Computed values

At the r²SCAN level, Ni$_{7}$Ge in Fm-3m, cubic shows a volume of the unit cell of 345.9 Å³ and a number of atoms in the cell of 32.
At the r²SCAN level, InZnTi$_{2}$ in P4/mmm, tetragonal shows a volume of the conventional unit cell of 69.44 Å³ and a number of formula units Z of 1.
According to Stillinger-Weber (force field), Zn4S2SeTe in I-4 has a unit-cell volume of 364.9 Å³ and a number of formula units Z of 2.
At the LDA level, Sn$_{2}$Ni$_{5}$Ag in Pm, monoclinic shows a volume of the conventional unit cell of 103.5 Å³ and a number of atoms in the cell of 8.